Computed values

compound  space group  method  result
Zr5AlPb3  P63/mcm  DFT-r2SCAN  electrons per atom (filled shells, Zr 4d) 3.1; band centre from the Fermi level (filled shells, Zr 4d) -1.59 eV; electrons per atom (filled shells, Al 3p) 2.2; band centre from the Fermi level (filled shells, Al 3p) -2.50 eV; electrons per atom (filled shells, Pb 6s) 1.4; band centre from the Fermi level (filled shells, Pb 6s) -9.15 eV
LaHfTa₃O₁₁  No. 5  DFT-r2SCAN  electrons per atom (filled shells, La 5d) 1.0; band centre from the valence band top (filled shells, La 5d) -2.92 eV; electrons per atom (filled shells, La 4f) 0.2; band centre from the valence band top (filled shells, La 4f) -1.85 eV; electrons per atom (filled shells, Hf 5d) 1.6; band centre from the valence band top (filled shells, Hf 5d) -3.27 eV
LaPa3N6  P21/m  DFT-r2SCAN  electrons per atom (filled shells, La 5d) 1.4; band centre from the valence band top (filled shells, La 5d) -2.00 eV; electrons per atom (filled shells, La 4f) 0.2; band centre from the valence band top (filled shells, La 4f) -1.27 eV; electrons per atom (filled shells, Pa 6d) 1.9; band centre from the valence band top (filled shells, Pa 6d) -2.90 eV
C₄H₉ClO₂S  No. 14  r²SCAN+rVV10  electrons per atom (filled shells, S 3p) 3.1; band centre from the valence band top (filled shells, S 3p) -4.03 eV; electrons per atom (filled shells, Cl 3p) 5.7; band centre from the valence band top (filled shells, Cl 3p) -0.34 eV
NaCuZrSe₂S  No. 63  DFT-r2SCAN  electrons per atom (filled shells, Cu 3d) 9.7; band centre from the valence band top (filled shells, Cu 3d) -2.54 eV; electrons per atom (filled shells, Zr 4d) 2.7; electrons per atom (filled shells, Se 4p) 4.8; band centre from the valence band top (filled shells, Se 4p) -3.00 eV; electrons per atom (filled shells, S 3p) 4.9
CaNiIrGa₂  No. 119  DFT-r2SCAN  electrons per atom (filled shells, Ga 4p) 2.5; band centre from the Fermi level (filled shells, Ga 4p) -3.01 eV
MnNiCu₁₄  No. 38  DFT-r2SCAN  electrons per atom (filled shells, Mn 3d) 5.6; band centre from the Fermi level (filled shells, Mn 3d) -3.31 eV; electrons per atom (filled shells, Ni 3d) 9.0; band centre from the Fermi level (filled shells, Ni 3d) -1.66 eV; electrons per atom (filled shells, Cu 3d) 9.8; band centre from the Fermi level (filled shells, Cu 3d) -3.06 eV
Sc₁₀Ge₃Te₃  No. 189  DFT-r2SCAN  electrons per atom (filled shells, Te 5s) 1.6; band centre from the Fermi level (filled shells, Te 5s) -13.22 eV; electrons per atom (filled shells, Te 5p) 4.4; band centre from the Fermi level (filled shells, Te 5p) -5.01 eV
ScMgAu₂Zn₂  No. 164  DFT-r2SCAN  electrons per atom (filled shells, Sc 3d) 2.1; band centre from the Fermi level (filled shells, Sc 3d) -2.10 eV; electrons per atom (filled shells, Au 5d) 9.7; band centre from the Fermi level (filled shells, Au 5d) -5.09 eV; electrons per atom (filled shells, Zn 3d) 10; band centre from the Fermi level (filled shells, Zn 3d) -7.55 eV
Cs₂NpO₂S₂  No. 12  r²SCAN+rVV10  electrons per atom (filled shells, O 2p) 4.3; band centre from the valence band top (filled shells, O 2p) -3.49 eV; electrons per atom (filled shells, S 3p) 4.7; band centre from the valence band top (filled shells, S 3p) -0.91 eV
MnAg₂Au  No. 25  DFT-r2SCAN  electrons per atom (filled shells, Mn 3d) 5.5; band centre from the Fermi level (filled shells, Mn 3d) -3.49 eV; electrons per atom (filled shells, Ag 4d) 9.9; band centre from the Fermi level (filled shells, Ag 4d) -4.89 eV; electrons per atom (filled shells, Au 5d) 9.7; band centre from the Fermi level (filled shells, Au 5d) -4.83 eV
Au₂SbP₂  No. 12  DFT-r2SCAN  electrons per atom (filled shells, Au 5d) 9.6; band centre from the Fermi level (filled shells, Au 5d) -4.40 eV; electrons per atom (filled shells, Sb 5s) 1.8; band centre from the Fermi level (filled shells, Sb 5s) -9.27 eV; electrons per atom (filled shells, Sb 5p) 3.0; band centre from the Fermi level (filled shells, Sb 5p) -3.93 eV
Sc6As2TeSe3  C2/m  DFT-r2SCAN  electrons per atom (filled shells, Te 5s) 1.7; band centre from the Fermi level (filled shells, Te 5s) -12.84 eV; electrons per atom (filled shells, Te 5p) 4.7; band centre from the Fermi level (filled shells, Te 5p) -4.39 eV; electrons per atom (filled shells, Se 4p) 4.8; band centre from the Fermi level (filled shells, Se 4p) -5.00 eV
Ca₂Ir₃AgSn₄  No. 115  DFT-r2SCAN  electrons per atom (filled shells, Sn 5p) 2.9; band centre from the Fermi level (filled shells, Sn 5p) -3.41 eV
Ba₂AuIn₁₂  No. 125  DFT-r2SCAN  electrons per atom (filled shells, Ba 5p) 5.9; band centre from the Fermi level (filled shells, Ba 5p) -14.01 eV; electrons per atom (filled shells, Au 5d) 9.5; band centre from the Fermi level (filled shells, Au 5d) -5.21 eV; electrons per atom (filled shells, In 5s) 1.2; band centre from the Fermi level (filled shells, In 5s) -5.43 eV
Pd₃Cu₂Zn  No. 164  DFT-r2SCAN  electrons per atom (filled shells, Pd 4d) 9.5; band centre from the Fermi level (filled shells, Pd 4d) -2.83 eV; electrons per atom (filled shells, Cu 3d) 9.8; band centre from the Fermi level (filled shells, Cu 3d) -2.18 eV; electrons per atom (filled shells, Zn 3d) 10; band centre from the Fermi level (filled shells, Zn 3d) -7.12 eV
RaIn₂I₈  No. 12  r²SCAN+rVV10  electrons per atom (filled shells, In 5s) 1.0; band centre from the valence band top (filled shells, In 5s) -5.68 eV; electrons per atom (filled shells, In 5p) 1.6; electrons per atom (filled shells, I 5p) 5.3; band centre from the valence band top (filled shells, I 5p) -1.22 eV
ScCoNiSi₂  No. 119  DFT-r2SCAN  electrons per atom (filled shells, Si 3p) 3.2; band centre from the Fermi level (filled shells, Si 3p) -3.92 eV
RhPt₂Cu  No. 139  DFT-r2SCAN  electrons per atom (filled shells, Rh 4d) 8.3; band centre from the Fermi level (filled shells, Rh 4d) -2.70 eV; electrons per atom (filled shells, Pt 5d) 8.9; band centre from the Fermi level (filled shells, Pt 5d) -3.71 eV; electrons per atom (filled shells, Cu 3d) 9.7; band centre from the Fermi level (filled shells, Cu 3d) -2.45 eV
Rb₃Ce₂AcTe₆  No. 12  r²SCAN+rVV10  electrons per atom (filled shells, Ac 5f) 0.4; band centre from the valence band top (filled shells, Ac 5f) -2.74 eV; electrons per atom (filled shells, Te 5s) 1.7; band centre from the valence band top (filled shells, Te 5s) -10.28 eV; electrons per atom (filled shells, Te 5p) 4.8; band centre from the valence band top (filled shells, Te 5p) -1.92 eV
TiPdZnAl  F-43m  DFT-r2SCAN  electrons per atom (filled shells, Ti 3d) 3.0; band centre from the Fermi level (filled shells, Ti 3d) -2.31 eV; electrons per atom (filled shells, Pd 4d) 9.3; band centre from the Fermi level (filled shells, Pd 4d) -4.36 eV; electrons per atom (filled shells, Zn 3d) 9.9; band centre from the Fermi level (filled shells, Zn 3d) -8.18 eV
UCo₄Sn  No. 216  DFT-r2SCAN  electrons per atom (filled shells, Sn 5s) 1.2; band centre from the Fermi level (filled shells, Sn 5s) -8.08 eV; electrons per atom (filled shells, Sn 5p) 2.8; band centre from the Fermi level (filled shells, Sn 5p) -3.55 eV
Ag2PbGeSe4  I222  r²SCAN+rVV10  electrons per atom (filled shells, Ag 4d) 9.8; band centre from the valence band top (filled shells, Ag 4d) -4.64 eV; electrons per atom (filled shells, Pb 6s) 2.0; band centre from the valence band top (filled shells, Pb 6s) -9.01 eV; electrons per atom (filled shells, Pb 6p) 1.5; electrons per atom (filled shells, Ge 4s) 1.3
ErV2Ga4  I4/mmm  DFT-r2SCAN  electrons per atom (filled shells, Er 5d) 2.3; band centre from the Fermi level (filled shells, Er 5d) -2.79 eV; electrons per atom (filled shells, V 3d) 3.9; band centre from the Fermi level (filled shells, V 3d) -1.60 eV; electrons per atom (filled shells, Ga 4s) 1.0; band centre from the Fermi level (filled shells, Ga 4s) -7.11 eV